First-principles data

Within DFT-PBEsol, Ga₄SbAs₃ (#215) is found to have a unit cell volume of 193.0 Å³ and a number of formula units Z of 1.

Within DFT-PBEsol, In6As2SeS3 (C2) is found to have a unit cell volume of 536.0 Å³ and a number of formula units Z of 2.

Within DFT-PBE, Sc3InN4 (P-43m) is found to have a unit cell volume of 119.8 Å³, a number of formula units Z of 1 and a volume per atom of 14.98 Å³.

Within DFT-r2SCAN, Ni₄MgAc (#216) is found to have a unit cell volume (24 atoms) of 372.5 Å³.

NiIn₂Co₅ (#8) was studied in DFT-r2SCAN, where its unit cell volume equals 218.1 Å³ and its number of atoms in the cell equals 16.

Sr2ZrPtO6 (I4/m) was studied in DFT-HSE06, where its unit cell volume equals 260.0 Å³, its number of atoms in the cell equals 20 and its volume per atom equals 13.00 Å³.

Within PBE+D3, Ba2GdNbO6 (I4/m) is found to have a unit cell volume (Z = 2) of 306.2 Å³.

SrO₄ (#15) was studied in r2SCAN+D3(BJ)-ATM, where its unit cell volume (20 atoms) equals 244.6 Å³.

Within DFT-r2SCAN, RhThC₂ (#38) is found to have a unit cell volume (Z = 2) of 116.3 Å³.

Ni₅Ge₃ (#15) was studied in DFT-PBEsol, where its unit cell volume equals 384.3 Å³ and its number of atoms in the cell equals 32.

Within DFT-PBE, CoNi4Si10 (R-3m) is found to have a unit cell volume (hexagonal axes, Z = 3) of 596.5 Å³.

monoclinic HfO2 (P21/c) was studied in MACE-MPA-0 (machine-learned potential), where its unit cell volume equals 141.1 Å³ and its number of atoms in the cell equals 12.

Within DFT (LDA), InN is found to have a unit cell volume (Z = 2) of 60.20 Å³.

Bi₈K₂Se₁₃ (#12) was studied in r2SCAN+rVV10, where its unit cell volume equals 1375 Å³ and its number of formula units Z equals 2.

Within DFT-r2SCAN, Al₇RhTi₄ (#47) is found to have a unit cell volume (12 atoms) of 185.4 Å³.

Within PET-OMAD-S (machine-learned potential), Zn₂Ru₂Nb₃Hf (#107) is found to have a unit cell volume (Z = 2) of 256.3 Å³.

Within PBE+U, spinel Rh₂MgO₄ is found to have a unit cell volume (56 atoms) of 643.6 Å³.

AlNb₂LuC₂ (#194) was studied in DFT-r2SCAN, where its unit cell volume (Z = 2) equals 174.5 Å³ and its volume per atom equals 14.54 Å³.

Within DFT-PBEsol, NiPt₄Fe₄ (#139) is found to have a unit cell volume (Z = 2) of 236.5 Å³ and a volume per atom of 13.14 Å³.

AlGa₄BN₆ (#156) was studied in DFT-PBEsol, where its unit cell volume (Z = 1) equals 124.0 Å³ and its volume per atom equals 10.33 Å³.

Within PET-MAD-S 1.6 (machine-learned potential), ZrHfN₂ (#166) is found to have a unit cell volume (hexagonal axes) of 142.9 Å³ and a number of atoms in the cell of 12.

Within DFT-PBE, SrPbRu2O6 (P4/mmm) is found to have a unit cell volume of 126.0 Å³ and a number of atoms in the cell of 10.

RhReAs2Te2 (P-1) was studied in r2SCAN+rVV10, where its unit cell volume equals 242.2 Å³ and its number of atoms in the cell equals 12.

TaVCN (R3m) was studied in DFT-PBE, where its unit cell volume (hexagonal axes) equals 120.3 Å³, its number of formula units Z equals 3 and its volume per atom equals 10.02 Å³.

Within DFT-PBEsol, NiPtSi₂ (#99) is found to have a unit cell volume of 51.71 Å³ and a number of atoms in the cell of 4.

Cu4O3 (I41/amd) was studied in DFT (LDA), where its unit cell volume equals 318.9 Å³ and its number of formula units Z equals 4.

ScY3Ag2 (P4/mmm) was studied in AM05, where its unit cell volume (Z = 1) equals 147.7 Å³.

In₄Sr (#139) was studied in r2SCAN+rVV10, where its unit cell volume equals 286.0 Å³, its number of atoms in the cell equals 10 and its volume per atom equals 28.60 Å³.

NiHf₂ (#140) was studied in SevenNet-0 (machine-learned potential), where its unit cell volume equals 214.7 Å³ and its number of formula units Z equals 4.

Within DFT-r2SCAN, MgSiO₃ (#2) is found to have a unit cell volume (30 atoms) of 322.8 Å³.

Within r2SCAN+D3(BJ)-ATM, InLiNa₂Br₂Cl₄ (#1) is found to have a unit cell volume of 257.3 Å³ and a number of formula units Z of 1.

AlMo₂Si₃ (#99) was studied in DFT-r2SCAN, where its unit cell volume (6 atoms) equals 82.74 Å³.